Calculated properties

Task: estimate the r2SCAN+SOC result for MnRhSn4 (space group I422).
Answer: magneto-crystalline anisotropy energy density K_MCA -0.65 MJ/m³ and E_MAE -0.49 meV per magnetic atom

Task: estimate the r2SCAN+SOC result for orthorhombic Co1 Ni2 Sc2 (space group Immm).
Answer: magneto-crystalline anisotropy energy density K_MCA 0.0085 MJ/m³ and E_MAE 0.0040 meV per magnetic atom

Q: What does r2SCAN+SOC give for rhombohedral Co1 Pt3 (space group R-3m)?
A: The magneto-crystalline anisotropy energy density K_MCA is 8.19 MJ/m³, the E_MAE is 3.0 meV per magnetic atom, the μ₀H_K is 35 T, the magnetic hardness parameter κ is 5.39, the theoretical limit of the magnetic energy product (BH)_max is 70 kJ/m³ and the spin contribution to the magnetization is 0.60 T.
Experimentally, Co1 Pt3 (Pm-3m) has a saturation magnetisation of 0.377 T. Experimentally, Co1 Pt3 (phase not stated) has a magnetic anisotropy constant of 0.38 MJ/m³ (uniaxial perpendicular Ku, polycrystalline MBE film grown on silica at 300 C).

Task: estimate the r2SCAN+SOC result for Ruddlesden-Popper Sr2MnO4.
Answer: magneto-crystalline anisotropy energy density K_MCA 0.056 MJ/m³ and E_MAE 0.031 meV per magnetic atom

Q: What does r2SCAN+SOC give for monoclinic Cr1 Te6 V2 (space group C2/m)?
A: The magneto-crystalline anisotropy energy density K_MCA is 0.19 MJ/m³ and the spin contribution to the magnetization is 0.26 T.

Task: estimate the r2SCAN+SOC result for orthorhombic Fe1 Hf1 V1 (space group Amm2).
Answer: magneto-crystalline anisotropy energy density K_MCA 5.51 MJ/m³, E_MAE 1.0 meV per magnetic atom, μ₀H_K 67 T, magnetic hardness parameter κ 12.71 and spin contribution to the magnetization 0.21 T

Task: estimate the r2SCAN+SOC result for monoclinic Br5 K1 Mn1 Sr1 (space group C2/c).
Answer: magneto-crystalline anisotropy energy density K_MCA 0.043 MJ/m³, E_MAE 0.078 meV per magnetic atom, μ₀H_K 0.54 T, magnetic hardness parameter κ 1.15, theoretical limit of the magnetic energy product (BH)_max 8 kJ/m³ and spin contribution to the magnetization 0.20 T

Task: estimate the r2SCAN+SOC result for orthorhombic Cr14 Fe1 V1 (space group Cmmm).
Answer: magneto-crystalline anisotropy energy density K_MCA 0.037 MJ/m³, E_MAE 0.0030 meV per magnetic atom and spin contribution to the magnetization 0.06 T

Q: What does r2SCAN+SOC give for trigonal Ba3 Bi1 Fe2 O8 (space group P-3m1)?
A: The magneto-crystalline anisotropy energy density K_MCA is -0.12 MJ/m³ and the E_MAE is -0.086 meV per magnetic atom.

Task: estimate the r2SCAN+SOC result for monoclinic Cr3 O8 Tl1 (space group C2/m).
Answer: magneto-crystalline anisotropy energy density K_MCA 0.040 MJ/m³ and E_MAE 0.046 meV per magnetic atom

Q: What does r2SCAN+SOC give for LaMn2Si (space group R3m)?
A: The magneto-crystalline anisotropy energy density K_MCA is 1.23 MJ/m³ and the E_MAE is 0.32 meV per magnetic atom.

Q: What does r2SCAN+SOC give for chalcophanite (ZnMn3O7·3H2O)?
A: The magneto-crystalline anisotropy energy density K_MCA is 0.097 MJ/m³, the E_MAE is 0.034 meV per magnetic atom and the spin contribution to the magnetization is 0.63 T.

Task: estimate the r2SCAN+SOC result for monoclinic Ag1 Mn1 O2 (space group C2/m).
Answer: magneto-crystalline anisotropy energy density K_MCA 1.92 MJ/m³ and E_MAE 0.60 meV per magnetic atom

Task: estimate the r2SCAN+SOC result for D8₈ Mn5Si3.
Answer: magneto-crystalline anisotropy energy density K_MCA 0.46 MJ/m³, E_MAE 0.058 meV per magnetic atom, μ₀H_K 0.71 T, magnetic hardness parameter κ 0.47, theoretical limit of the magnetic energy product (BH)_max 511 kJ/m³ and spin contribution to the magnetization 1.61 T

Task: estimate the r2SCAN+SOC result for trigonal molybdenum trichloride (space group P-31c).
Answer: magneto-crystalline anisotropy energy density K_MCA 0.19 MJ/m³ and E_MAE 0.12 meV per magnetic atom

Task: estimate the r2SCAN+SOC result for cubic Fe1 Ir1 Mg1 Nb1 (space group F-43m).
Answer: magneto-crystalline anisotropy energy density K_MCA -6.16 MJ/m³ and E_MAE -2.3 meV per magnetic atom